Simulation summary

With r2SCAN+rVV10, we obtain for Ba4BiSbO (I4mm) (temp. 300 K) a frequency below which phonons contribute 50% of κL of 34 cm⁻¹ and a frequency below which phonons contribute 90% of κL of 99 cm⁻¹.
Calculations on Tl4CdHgSe4 (P2/m) with HSE06 hybrid DFT yield an E_form of -0.4 eV per atom.
With r2SCAN shifted to the HSE06 gap, we obtain for NaAgAlF6 (P42nm) a long-wavelength refractive index of 1.56, a high-frequency dielectric constant of 2.43, a refractive index at a wavelength of 589 nm of 1.62, a long-wavelength birefringence of 0.074, an optical anisotropy Δn (589 nm) of 0.119 and an energy at which direct absorption first reaches 1 per micrometre of 2.51 eV.
With r2SCAN meta-GGA, we obtain for the (110) surface of YGe2 (Cmcm) (ending in Ge over Ge and Y) a Ge surface-atom displacement along the outward normal, referenced to the slab center of -0.52 angstrom.
Calculations on Rh2TaSn (I4/mmm) with r2SCAN meta-GGA yield an EFG Vzz (Sn) of 10.4 ×10²¹ V/m² and a η of the EFG at Sn of 0.00.
Calculations on holes in BaMg2Ge2 (I4/mmm) with HSE06 with spin–orbit coupling yield a 900 K Seebeck coefficient when doped to 1e+18 carriers per cubic centimeter of -15 μV K⁻¹, a 900 K Seebeck coefficient when doped to 1e+19 carriers per cubic centimeter of -14 μV K⁻¹, a 900 K Seebeck coefficient when doped to 1e+20 carriers per cubic centimeter of -9 μV K⁻¹ and a 900 K Seebeck coefficient when doped to 1e+21 carriers per cubic centimeter of 31 μV K⁻¹.
With r2SCAN meta-GGA, we obtain for MgPt7Ge2 (I4/mmm) a shear modulus G of 59.8 GPa, an E of 163 GPa, a Poisson's ratio (μ) of 0.36, a mass density of 15.9 g/cm3, a hydrostatic bulk modulus of 201 GPa and a universal anisotropy index A^U of 0.51.
With r2SCAN+rVV10 shifted to the HSE06 gap, we obtain for C12H12CuN2O8 (P-1) a long-wavelength refractive index of 1.70, a high-frequency dielectric constant of 2.88, a refractive index at a wavelength of 589 nm of 1.72, a long-wavelength birefringence of 0.399, an optical anisotropy Δn (589 nm) of 0.424 and a V-number of 37.
With HSE06 with spin–orbit coupling, we obtain for electrons in Pt5TlAs (P4/mmm) a 600 K Seebeck coefficient when doped to 1e+18 carriers per cubic centimeter of -3 μV K⁻¹, a 600 K Seebeck coefficient when doped to 1e+19 carriers per cubic centimeter of -3 μV K⁻¹, a 600 K Seebeck coefficient when doped to 1e+20 carriers per cubic centimeter of -4 μV K⁻¹ and a 600 K Seebeck coefficient when doped to 1e+21 carriers per cubic centimeter of -11 μV K⁻¹.
Calculations on LiMn(SO4)(OH) (P21/c) with r2SCAN+U yield a hole effective mass along the c axis of 6.3 m_0 and a mh* (∥ b) of 18 m_0.
With HSE06 hybrid DFT, we obtain for Ti2Co2SnTe (P-4m2) (temperature: 300) a maximum directional lattice thermal conductivity κ_lat at room temperature (BTE with HSE06 force constants) of 21.44 W/m-K, a directionally averaged lattice thermal conductivity κL of the isotopically pure crystal at room temperature from the HSE06 phonon BTE of 21.81 W/m-K, a relative contribution of four-phonon processes to the scattering of heat-carrying modes at room temperature, from the Boltzmann transport equation with HSE06 of 3.5 %, a HSE06 BTE mean free path Λ50 at 50% thermal conductivity accumulation at room temperature of 83.1 nm, a lattice thermal conductivity κa at room temperature (Boltzmann transport, HSE06 hybrid functional) of 21.44 W/m-K and a phononic thermal conductivity κph parallel to the crystallographic b axis at room temperature from the BTE at the HSE06 level of 21.44 W/m-K.
With r2SCAN meta-GGA, we obtain for pyrite-type MnS2 (temp. 300 K) a median mean free path Λ of thermal energy carriers of 31 nm, a median speed of heat-carrying phonons of 2.9 km/s and a median phonon scattering time for heat-carrying modes of 8.3 ps.